DFT results

Ba<sub>5</sub>In<sub>4</sub>Mg (No. 123) was studied in DFT-r2SCAN, where its unscreened plasma frequency equals 3.45 eV, its r.m.s. Fermi speed equals 4.92 ×10⁵ m/s, its interconnect figure of merit ρλ equals 22.1 ×10⁻¹⁶ Ω m², its plasma frequency along the direction where it is lowest equals 2.22 eV, its maximum plasma energy ħω_p equals 3.93 eV and its ρλ along the most favorable axis equals 17.5 ×10⁻¹⁶ Ω m².

Mg3Rh2Pt (Cmmm) was studied in DFT-r2SCAN, where its unscreened plasma frequency equals 6.14 eV, its r.m.s. Fermi speed equals 7.56 ×10⁵ m/s, its interconnect figure of merit ρλ equals 10.4 ×10⁻¹⁶ Ω m², its plasma frequency along the direction where it is lowest equals 5.99 eV, its maximum plasma energy ħω_p equals 6.36 eV and its ρλ along the most favorable axis equals 9.98 ×10⁻¹⁶ Ω m².

AgGa<sub>3</sub>La<sub>4</sub> (No. 123) was studied in DFT-r2SCAN, where its unscreened plasma frequency equals 2.68 eV, its r.m.s. Fermi speed equals 3.31 ×10⁵ m/s, its interconnect figure of merit ρλ equals 27.2 ×10⁻¹⁶ Ω m², its plasma frequency along the direction where it is lowest equals 2.51 eV, its maximum plasma energy ħω_p equals 2.98 eV and its ρλ along the most favorable axis equals 23.7 ×10⁻¹⁶ Ω m².

CuTe<sub>2</sub>Zn (No. 122) was studied in r²SCAN+rVV10, where its unscreened plasma frequency equals 3.99 eV, its r.m.s. Fermi speed equals 5.00 ×10⁵ m/s, its interconnect figure of merit ρλ equals 17.0 ×10⁻¹⁶ Ω m², its plasma frequency along the direction where it is lowest equals 3.83 eV, its maximum plasma energy ħω_p equals 4.31 eV and its ρλ along the most favorable axis equals 15.7 ×10⁻¹⁶ Ω m².

Within DFT-r2SCAN, CuOZr<sub>6</sub> (No. 2) is found to have an unscreened plasma frequency of 2.70 eV, a r.m.s. Fermi speed of 2.62 ×10⁵ m/s, an interconnect figure of merit ρλ of 19.1 ×10⁻¹⁶ Ω m², a plasma frequency along the direction where it is lowest of 2.16 eV, a maximum plasma energy ħω_p of 2.98 eV and a ρλ along the most favorable axis of 15.5 ×10⁻¹⁶ Ω m².

Within DFT-r2SCAN, C<sub>4</sub>Nb<sub>4</sub>Sc (No. 87) is found to have an unscreened plasma frequency of 3.87 eV, a r.m.s. Fermi speed of 6.08 ×10⁵ m/s, an interconnect figure of merit ρλ of 20.5 ×10⁻¹⁶ Ω m², a plasma frequency along the direction where it is lowest of 2.83 eV, a maximum plasma energy ħω_p of 5.37 eV and a ρλ along the most favorable axis of 11.4 ×10⁻¹⁶ Ω m².

Within DFT-r2SCAN, Ag<sub>6</sub>Ga<sub>3</sub>Mg<sub>2</sub> (No. 2) is found to have an unscreened plasma frequency of 5.49 eV, a r.m.s. Fermi speed of 9.08 ×10⁵ m/s, an interconnect figure of merit ρλ of 15.8 ×10⁻¹⁶ Ω m², a plasma frequency along the direction where it is lowest of 4.95 eV, a maximum plasma energy ħω_p of 6.17 eV and a ρλ along the most favorable axis of 13.5 ×10⁻¹⁶ Ω m².

Within DFT-r2SCAN, AlCa<sub>4</sub>Ga<sub>2</sub> (No. 166) is found to have an unscreened plasma frequency of 3.11 eV, a r.m.s. Fermi speed of 5.41 ×10⁵ m/s, an interconnect figure of merit ρλ of 27.9 ×10⁻¹⁶ Ω m², a plasma frequency along the direction where it is lowest of 2.69 eV, a maximum plasma energy ħω_p of 3.30 eV and a ρλ along the most favorable axis of 24.9 ×10⁻¹⁶ Ω m².

BIr<sub>2</sub>Mg<sub>2</sub> (No. 71) was studied in DFT-r2SCAN, where its unscreened plasma frequency equals 5.16 eV, its r.m.s. Fermi speed equals 8.22 ×10⁵ m/s, its interconnect figure of merit ρλ equals 15.6 ×10⁻¹⁶ Ω m², its plasma frequency along the direction where it is lowest equals 4.22 eV, its maximum plasma energy ħω_p equals 5.75 eV and its ρλ along the most favorable axis equals 12.6 ×10⁻¹⁶ Ω m².

B<sub>6</sub>NbTa<sub>2</sub>Ti<sub>2</sub> (No. 65) was studied in DFT-r2SCAN, where its unscreened plasma frequency equals 3.71 eV, its r.m.s. Fermi speed equals 5.47 ×10⁵ m/s, its interconnect figure of merit ρλ equals 20.4 ×10⁻¹⁶ Ω m², its plasma frequency along the direction where it is lowest equals 3.07 eV, its maximum plasma energy ħω_p equals 4.51 eV and its ρλ along the most favorable axis equals 14.5 ×10⁻¹⁶ Ω m².

Within DFT-r2SCAN, CeIrSi<sub>2</sub>Tc (No. 119) is found to have an unscreened plasma frequency of 2.77 eV, a r.m.s. Fermi speed of 2.66 ×10⁵ m/s, an interconnect figure of merit ρλ of 20.1 ×10⁻¹⁶ Ω m², a plasma frequency along the direction where it is lowest of 2.28 eV, a maximum plasma energy ħω_p of 3.55 eV and a ρλ along the most favorable axis of 14.2 ×10⁻¹⁶ Ω m².

Within DFT-r2SCAN, Co<sub>3</sub>Ir<sub>4</sub>Ru (No. 123) is found to have an unscreened plasma frequency of 5.97 eV, a r.m.s. Fermi speed of 4.18 ×10⁵ m/s, an interconnect figure of merit ρλ of 6.54 ×10⁻¹⁶ Ω m², a plasma frequency along the direction where it is lowest of 4.20 eV, a maximum plasma energy ħω_p of 6.68 eV and a ρλ along the most favorable axis of 5.16 ×10⁻¹⁶ Ω m².

Within DFT-r2SCAN, Al<sub>2</sub>LaNi (No. 63) is found to have an unscreened plasma frequency of 3.68 eV, a r.m.s. Fermi speed of 4.47 ×10⁵ m/s, an interconnect figure of merit ρλ of 17.5 ×10⁻¹⁶ Ω m², a plasma frequency along the direction where it is lowest of 3.32 eV, a maximum plasma energy ħω_p of 4.16 eV and a ρλ along the most favorable axis of 13.9 ×10⁻¹⁶ Ω m².

Ag<sub>3</sub>Y<sub>4</sub> (No. 139) was studied in DFT-r2SCAN, where its unscreened plasma frequency equals 3.21 eV, its r.m.s. Fermi speed equals 3.88 ×10⁵ m/s, its interconnect figure of merit ρλ equals 20.2 ×10⁻¹⁶ Ω m², its plasma frequency along the direction where it is lowest equals 2.17 eV, its maximum plasma energy ħω_p equals 3.62 eV and its ρλ along the most favorable axis equals 16.0 ×10⁻¹⁶ Ω m².

Within r²SCAN+rVV10, S<sub>3</sub>Te<sub>4</sub>Y<sub>8</sub>Zn (No. 166) is found to have an unscreened plasma frequency of 2.46 eV, a r.m.s. Fermi speed of 3.06 ×10⁵ m/s, an interconnect figure of merit ρλ of 28.4 ×10⁻¹⁶ Ω m², a plasma frequency along the direction where it is lowest of 1.97 eV, a maximum plasma energy ħω_p of 2.67 eV and a ρλ along the most favorable axis of 24.3 ×10⁻¹⁶ Ω m².

BMg<sub>2</sub>Pd<sub>6</sub> (No. 123) was studied in DFT-r2SCAN, where its unscreened plasma frequency equals 4.37 eV, its r.m.s. Fermi speed equals 5.90 ×10⁵ m/s, its interconnect figure of merit ρλ equals 16.7 ×10⁻¹⁶ Ω m², its plasma frequency along the direction where it is lowest equals 3.93 eV, its maximum plasma energy ħω_p equals 5.13 eV and its ρλ along the most favorable axis equals 12.2 ×10⁻¹⁶ Ω m².

Within DFT-r2SCAN, Sr8In2Ge (C2/m) is found to have an unscreened plasma frequency of 1.47 eV, a r.m.s. Fermi speed of 3.09 ×10⁵ m/s, an interconnect figure of merit ρλ of 73.8 ×10⁻¹⁶ Ω m², a plasma frequency along the direction where it is lowest of 1.32 eV, a maximum plasma energy ħω_p of 1.66 eV and a ρλ along the most favorable axis of 63.3 ×10⁻¹⁶ Ω m².

Within DFT-r2SCAN, Ca2YIrO6 (P21/c) is found to have an unscreened plasma frequency of 1.27 eV, a r.m.s. Fermi speed of 1.66 ×10⁵ m/s, an interconnect figure of merit ρλ of 54.5 ×10⁻¹⁶ Ω m², a plasma frequency along the direction where it is lowest of 1.08 eV, a maximum plasma energy ħω_p of 1.40 eV and a ρλ along the most favorable axis of 45.6 ×10⁻¹⁶ Ω m².

Within DFT-r2SCAN, NiPdCuSn (F-43m) is found to have an unscreened plasma frequency of 7.16 eV, a r.m.s. Fermi speed of 7.93 ×10⁵ m/s and an interconnect figure of merit ρλ of 7.63 ×10⁻¹⁶ Ω m².

Cu<sub>2</sub>Se<sub>2</sub>Tl (No. 139) was studied in DFT-r2SCAN, where its unscreened plasma frequency equals 3.03 eV, its r.m.s. Fermi speed equals 4.13 ×10⁵ m/s, its interconnect figure of merit ρλ equals 23.0 ×10⁻¹⁶ Ω m², its plasma frequency along the direction where it is lowest equals 1.85 eV, its maximum plasma energy ħω_p equals 3.47 eV and its ρλ along the most favorable axis equals 17.4 ×10⁻¹⁶ Ω m².

Within DFT-r2SCAN, Ga<sub>6</sub>Gd<sub>2</sub>Tc (No. 225) is found to have an unscreened plasma frequency of 4.12 eV, a r.m.s. Fermi speed of 5.92 ×10⁵ m/s, an interconnect figure of merit ρλ of 18.5 ×10⁻¹⁶ Ω m² and a spin polarisation of the current of -14 %.

Within DFT-r2SCAN, Sr2Au3In5 (Cmc21) is found to have an unscreened plasma frequency of 3.72 eV, a r.m.s. Fermi speed of 5.80 ×10⁵ m/s, an interconnect figure of merit ρλ of 22.1 ×10⁻¹⁶ Ω m², a plasma frequency along the direction where it is lowest of 2.61 eV, a maximum plasma energy ħω_p of 4.63 eV and a ρλ along the most favorable axis of 15.0 ×10⁻¹⁶ Ω m².

Within DFT-r2SCAN, Ga<sub>2</sub>MgSn<sub>2</sub> (No. 127) is found to have an unscreened plasma frequency of 7.34 eV, a r.m.s. Fermi speed of 10.6 ×10⁵ m/s, an interconnect figure of merit ρλ of 10.3 ×10⁻¹⁶ Ω m², a plasma frequency along the direction where it is lowest of 6.76 eV, a maximum plasma energy ħω_p of 8.37 eV and a ρλ along the most favorable axis of 8.13 ×10⁻¹⁶ Ω m².

ordered Sc<sub>2</sub>In<sub>0.5</sub>Al<sub>0.5</sub>N (No. 187) was studied in DFT-r2SCAN, where its unscreened plasma frequency equals 4.08 eV, its r.m.s. Fermi speed equals 4.56 ×10⁵ m/s, its interconnect figure of merit ρλ equals 14.3 ×10⁻¹⁶ Ω m², its plasma frequency along the direction where it is lowest equals 1.22 eV, its maximum plasma energy ħω_p equals 4.92 eV and its ρλ along the most favorable axis equals 9.91 ×10⁻¹⁶ Ω m².

Co<sub>5</sub>Ga<sub>7</sub>La (No. 44) was studied in DFT-r2SCAN, where its unscreened plasma frequency equals 3.48 eV, its r.m.s. Fermi speed equals 4.16 ×10⁵ m/s, its interconnect figure of merit ρλ equals 21.0 ×10⁻¹⁶ Ω m², its plasma frequency along the direction where it is lowest equals 3.35 eV, its maximum plasma energy ħω_p equals 3.69 eV and its ρλ along the most favorable axis equals 17.8 ×10⁻¹⁶ Ω m².

As<sub>3</sub>CV<sub>5</sub> (No. 193) was studied in DFT-r2SCAN, where its unscreened plasma frequency equals 2.11 eV, its r.m.s. Fermi speed equals 1.96 ×10⁵ m/s, its interconnect figure of merit ρλ equals 23.7 ×10⁻¹⁶ Ω m², its plasma frequency along the direction where it is lowest equals 1.84 eV, its maximum plasma energy ħω_p equals 2.57 eV and its ρλ along the most favorable axis equals 17.7 ×10⁻¹⁶ Ω m².

BaPtSiSr (No. 160) was studied in r²SCAN+rVV10, where its unscreened plasma frequency equals 2.88 eV, its r.m.s. Fermi speed equals 3.32 ×10⁵ m/s, its interconnect figure of merit ρλ equals 25.4 ×10⁻¹⁶ Ω m², its plasma frequency along the direction where it is lowest equals 1.19 eV, its maximum plasma energy ħω_p equals 3.43 eV and its ρλ along the most favorable axis equals 19.0 ×10⁻¹⁶ Ω m².

GaGe<sub>3</sub>Mg<sub>4</sub> (No. 25) was studied in DFT-r2SCAN, where its unscreened plasma frequency equals 4.47 eV, its r.m.s. Fermi speed equals 7.21 ×10⁵ m/s, its interconnect figure of merit ρλ equals 19.5 ×10⁻¹⁶ Ω m², its plasma frequency along the direction where it is lowest equals 3.89 eV, its maximum plasma energy ħω_p equals 5.33 eV and its ρλ along the most favorable axis equals 15.4 ×10⁻¹⁶ Ω m².

AgAuZn<sub>3</sub> (No. 63) was studied in DFT-r2SCAN, where its unscreened plasma frequency equals 6.08 eV, its r.m.s. Fermi speed equals 9.52 ×10⁵ m/s, its interconnect figure of merit ρλ equals 13.4 ×10⁻¹⁶ Ω m², its plasma frequency along the direction where it is lowest equals 5.40 eV, its maximum plasma energy ħω_p equals 6.51 eV and its ρλ along the most favorable axis equals 12.3 ×10⁻¹⁶ Ω m².

Within DFT-r2SCAN, Al<sub>2</sub>Co (No. 70) is found to have an unscreened plasma frequency of 3.90 eV, a r.m.s. Fermi speed of 3.99 ×10⁵ m/s, an interconnect figure of merit ρλ of 14.0 ×10⁻¹⁶ Ω m², a plasma frequency along the direction where it is lowest of 3.38 eV, a maximum plasma energy ħω_p of 4.52 eV and a ρλ along the most favorable axis of 11.9 ×10⁻¹⁶ Ω m².

Within DFT-r2SCAN, LaPtSc (No. 129) is found to have an unscreened plasma frequency of 4.08 eV, a r.m.s. Fermi speed of 3.91 ×10⁵ m/s, an interconnect figure of merit ρλ of 12.1 ×10⁻¹⁶ Ω m², a plasma frequency along the direction where it is lowest of 3.44 eV, a maximum plasma energy ħω_p of 5.11 eV and a ρλ along the most favorable axis of 8.03 ×10⁻¹⁶ Ω m².

AuCa<sub>3</sub>Sr (No. 11) was studied in DFT-r2SCAN, where its unscreened plasma frequency equals 2.68 eV, its r.m.s. Fermi speed equals 3.76 ×10⁵ m/s, its interconnect figure of merit ρλ equals 27.3 ×10⁻¹⁶ Ω m², its plasma frequency along the direction where it is lowest equals 2.35 eV, its maximum plasma energy ħω_p equals 2.89 eV and its ρλ along the most favorable axis equals 23.8 ×10⁻¹⁶ Ω m².